DFT results

Crystal, Space group, Case, Method, Remark, Result
Ni (001) in contact with WSi-terminated W₅Si₃ (110), -, -, r²SCAN+rVV10, -, spacing 1.56 Å
C₆H₁₀O₃N₂·H₂O, P1, -, r²SCAN+rVV10, -, distance to the next valence band 0.11 eV
Ca₃N₂ (0001) surface, R3̄c, terminated by N over 3 Ca, r2SCAN, -, work function 2.57 eV
Ca₂Au₃Ga, R3̄m, lattice fixed to that of Ca₂Pd₃Ga, r2SCAN, -, density of states within about 0.2 eV of the Fermi level 0.402 states/eV per atom; shear modulus (Hill average) 43.06 GPa; Young's modulus (Hill average) 116.5 GPa; elastic constant C11 184.5 GPa; elastic constant C12 94.20 GPa; elastic constant C13 106.8 GPa
EuCuSF, P4/nmm, uniaxial strain ε = +2% along [001], PBEsol, -, mean transverse strain -0.620 %
FeSc(AsO₄)₂, I4̄m2, 600 K, r²SCAN+U, -, frequency below which heat is carried in 100 nm grains (50%) 115 cm-1; frequency below which heat is carried in 100 nm grains (90%) 378 cm-1
NbPtS₂Se₂, P3̄m1, -, r²SCAN+D3(BJ), -, energy of formation -0.80 eV per atom
amorphous GeO₂-doped In₂O₃ (23 mol% GeO₂), -, -, r²SCAN+rVV10, a learned potential made the glass, density 6.54 g/cm³
C₁₂H₁₂O₃, P1̄, -, r²SCAN+rVV10 shifted to the HSE06 gap, -, refractive index at 589 nm (at 39° from c) 1.58; refractive index at 589 nm (at 20° from a) 1.85; refractive index at 589 nm (at 54° from b) 2.30
SrCaMg₂Ni, P4/mmm, -, r2SCAN, -, absorption of a small sphere in water (400 to 700 nm) 27 μm²/μm³; absorption of a small sphere in water (700 to 1350 nm) 10 μm²/μm³
RbAg₂H₂F, I4/mmm, -, DD-RSH-CAM, -, calculated smallest direct gap 2.712 eV
TaTeSe, P-3m1, -, r²SCAN+rVV10, -, energy of formation -0.66 eV per atom
BaAg₂O₂, I4₁/amd, -, r2SCAN, -, energy of formation -1.28 eV per atom
Cu₂HgGeSeS₃ (110) surface, Cm, "terminated by a half layer of Hg over Se, from the bulk band edges", r2SCAN, -, surface ionization energy 4.79 eV
Sr₂Ag₃Zn₅, Ibam, -, r2SCAN, -, states at the Fermi level per eV per atom of its element (Sr 4d) 0.70; states at the Fermi level per eV per atom of its element (Ag 4d) 0.032; states at the Fermi level per eV per atom of its element (Zn 3d) 0.005
Ca₃Ga₄Al₄, Immm, -, r2SCAN, -, states at the Fermi level 0.25 per eV per atom
karelianite (V₂O₃), -, under biaxial strain of -1% in the (101̄0) plane, PBEsol, -, net moment 0.43 μB per atom
V₄Ru₈Ga₃Si, Pmmm, -, PET-OMat-S (machine-learned potential), -, volume 13.5 Å³ per atom
La2RhPt7Ge, Amm2, -, r2SCAN, -, "electrons per atom (filled shells, La 5d) 2.0; band centre from the Fermi level (filled shells, La 5d) -3.18 eV; electrons per atom (filled shells, La 4f) 0.2; band centre from the Fermi level (filled shells, La 4f) -2.14 eV; electrons per atom (filled shells, Rh 4d) 8.4; band centre from the Fermi level (filled shells, Rh 4d) -1.89 eV"
In₇Sn₃, C2/m, -, r2SCAN, -, "electrons per atom (filled shells, Sn 5p) 2.5; band centre from the Fermi level (filled shells, Sn 5p) -2.94 eV"
Pb₆S₅, C2/m, n-type carriers, HSE06 + SOC, -, highest power factor over relaxation time (300 K) 16 ×10¹⁰ W/(m K² s); highest power factor over relaxation time (600 K) 32 ×10¹⁰ W/(m K² s); highest power factor over relaxation time (900 K) 30 ×10¹⁰ W/(m K² s)
Nb₂Rh₃Zn, P4/mmm, -, r2SCAN, -, shear modulus 74.1 GPa; Young's modulus 200 GPa; Poisson ratio 0.35; density 10.4 g/cm³; hydrostatic bulk modulus 218 GPa; universal anisotropy index 0.35
SrCa2Ga4, Immm, -, PBEsol, -, lowest optical phonon at the zone centre (negative if imaginary) 65.37 cm⁻¹
PbO₂, Pnma, 300 K, r2SCAN, -, median free path (heat carriers) 18 nm; median speed (heat carriers) 2.2 km/s; median lifetime (heat carriers) 8.6 ps
TiCoAl₄ (010) surface, Amm2, 3.9-Å-thick slab, HSE06, -, work function 4.36 eV
RbK₂AgBr₄, Cmcm, -, r²SCAN+rVV10, -, electron density of states mass 0.44 m_e; effective density of conduction states at 300 K 7.2e+18 per cm³; distance to the next conduction band 0.34 eV; hole mass 3.0 m_e; hole density of states mass 3.8 m_e; effective density of valence states at 300 K 1.9e+20 per cm³
Tl₂TeI₈, C2/m, -, r²SCAN+rVV10, -, calculated least direct gap with spin-orbit coupling 0.93 eV
Ag₇Se₂S₂, Cm, -, r2SCAN, -, nearest neighbours (Ag–S) 2.49 Å; nearest neighbours (Ag–Se) 2.60 Å
MgMnPt₄Al₂, R3̄m, -, r2SCAN, -, field gradient Vzz (Al) 0.05 ×10²¹ V/m²; field gradient's asymmetry (Al) 0.00; quadrupole coupling size (Al) 0.181 MHz; highest NQR line (Al) 0.054 MHz
Rb₃CePu₂Se₆, C2/m, -, r²SCAN+rVV10, -, energy above hull 0.0 meV/atom; cohesive energy 4.43 eV/atom; density 5.85 g/cm³; formation energy with spin-orbit coupling -1.874 eV/atom
C₃₀H₂₄Cl₆N₄O₈Zn₂, P1̄, -, r²SCAN+rVV10, -, electron density of states mass 9.9 m_e; effective density of conduction states at 300 K 7.8e+20 per cm³; distance to the next conduction band 0.95 eV; hole mass 40 m_e; hole density of states mass 12 m_e; effective density of valence states at 300 K 1e+21 per cm³
BaHfN₂, P4/nmm, "Hfᵢ, at the chemical potential limit most favorable to the defect", r²SCAN with HSE06 band edges, further charges may be stable, formation energy with Fermi level at valence band top (charge +4) -3.64 eV; formation energy with Fermi level at valence band top (charge +1) 3.04 eV; formation energy with Fermi level at valence band top (charge 0) 5.32 eV